Calculated properties

TiHf2C2 (Pmmn, No. 59) by r2SCAN → unit cell volume 140.3 Å³, number of formula units Z 2
SbGaO3 (Pnma, No. 62) by PBEsol → cell volume V (Z = 4) 226.8 Å³, volume per atom 11.34 Å³
MoNbTiB6 (Cm, No. 8) by r2SCAN → unit cell volume (Z = 2) 158.6 Å³
sodium lutetium sulfide (R-3m, No. 166) by vdW-DF2 → unit cell volume (hexagonal axes, Z = 3) 275.0 Å³
rutile TiO2 (P42/mnm) by r2SCAN+D3(BJ) → conventional cell volume 61.93 Å³, number of formula units Z 2
SnNi2Pr2 (Immm, No. 71) by r2SCAN → unit cell volume 217.8 Å³, number of atoms in the cell 10, volume per atom 21.78 Å³
CaCdAl4 (F-43m) by AM05 → cell volume (24 atoms) 481.7 Å³
NpKF5 (C2/c, No. 15) by r2SCAN → unit cell volume 625.0 Å³, number of atoms in the cell 28, volume per atom 22.32 Å³